Calculated properties

Task: estimate the r²SCAN+U result for FeSeO4 (space group Cmcm).
Answer: unit cell volume (Z = 4) 303.1 Å³ and volume per atom 12.63 Å³

Q: What does r2SCAN give for Zr2TiAg2 (space group Cmmm)?
A: The unit cell volume is 201.6 Å³, the number of formula units Z is 2 and the volume per atom is 20.16 Å³.

Q: What does r2SCAN give for In4AlN5 (space group R3m, rhombohedral)?
A: The unit cell volume (hexagonal axes) is 436.3 Å³ and the number of formula units Z is 3.

Q: What does HSE06 give for BaCa3O4 (space group I4/mmm, tetragonal)?
A: The unit cell volume is 254.1 Å³, the number of atoms in the cell is 16 and the volume per atom is 15.88 Å³.

Q: What does PET-MAD-S 1.6 (machine-learned potential) give for Ca2MgZn3 (space group R-3m, rhombohedral)?
A: The unit cell volume (hexagonal axes, 18 atoms) is 386.4 Å³.

Task: estimate the r2SCAN result for La32SiN31 (space group Pm-3m, cubic).
Answer: unit cell volume 1213 Å³ and number of formula units Z 1

Q: What does r2SCAN give for CuInHfSeS2 (space group Cmcm, orthorhombic)?
A: The unit cell volume is 531.6 Å³ and the number of atoms in the cell is 24.

Q: What does HSE06 give for tantalum diboride (space group P63/mmc, hexagonal)?
A: The unit cell volume (Z = 4) is 116.2 Å³.

Q: What does HSE06 give for SrPdH6 (space group R-3m, rhombohedral)?
A: The unit cell volume (hexagonal axes, Z = 3) is 249.9 Å³.

Task: estimate the r2SCAN result for AlCu (space group Pm-3m, cubic).
Answer: unit cell volume (2 atoms) 25.81 Å³

Q: What does PBEsol give for half-Heusler yttrium platinum antimonide?
A: The unit cell volume is 278.3 Å³ and the number of atoms in the cell is 12.

Task: estimate the Stillinger-Weber (force field) result for Cd6Te4SSe (space group Cm, monoclinic).
Answer: unit cell volume (Z = 2) 749.3 Å³

Q: What does PET-MAD-S 1.6 (machine-learned potential) give for V4Mo (space group R-3m, rhombohedral)?
A: The unit cell volume (hexagonal axes) is 208.4 Å³ and the number of formula units Z is 3.

Q: What does r2SCAN give for TiRh (space group P4/mmm)?
A: The unit cell volume is 29.44 Å³ and the number of formula units Z is 1.

Q: What does MACE-MPA-0 (machine-learned potential) give for SrAgAs (space group P63/mmc, hexagonal)?
A: The unit cell volume is 152.9 Å³, the number of atoms in the cell is 6 and the volume per atom is 25.48 Å³.

Q: What does r2SCAN give for Ba2PbYCu3O7 (space group Cm, monoclinic)?
A: The unit cell volume is 417.2 Å³, the number of formula units Z is 2 and the volume per atom is 14.90 Å³.

Task: estimate the WC result for zincblende beryllia.
Answer: unit cell volume 55.90 Å³, number of formula units Z 4 and volume per atom 6.987 Å³

Q: What does r2SCAN give for Ti3PdC (space group Cmcm, orthorhombic)?
A: The unit cell volume is 283.0 Å³, the number of atoms in the cell is 20 and the volume per atom is 14.15 Å³.

Q: What does r2SCAN give for Cs2NH5 (space group Cm, monoclinic)?
A: The unit cell volume (Z = 2) is 330.1 Å³.

Q: What does r²SCAN+U give for Na3Dy4BiCu24O32 (space group Im-3, cubic)?
A: The unit cell volume (128 atoms) is 1385 Å³.

Task: estimate the r²SCAN+rVV10 result for Cu(C4H4N2)(SCN) (space group P21, monoclinic).
Answer: unit cell volume 313.6 Å³ and number of atoms in the cell 28

Q: What does r²SCAN+rVV10 give for HfRuCoAl (space group Imm2, orthorhombic)?
A: The unit cell volume (8 atoms) is 113.3 Å³.

Q: What does PET-MAD-S 1.6 (machine-learned potential) give for Sc2HfIr3 (space group P4/mmm)?
A: The unit cell volume (Z = 1) is 102.1 Å³.

Q: What does rev-vdW-DF2 give for NbRuAl2 (space group P4/mmm, tetragonal)?
A: The unit cell volume is 60.77 Å³ and the number of atoms in the cell is 4.